tetragonal MgB2SiN4 [No. 121] by r²SCAN (remark: without LO-TO splitting) -> highest phonon wavenumber at q = 0 (without LO–TO splitting) 962 cm-1
cubic Na2SiH6 [No. 225] by r²SCAN -> average net Bader charge per Na atom 0.89 e, average net Bader charge per Si atom 2.83 e, average net Bader charge per H atom -0.77 e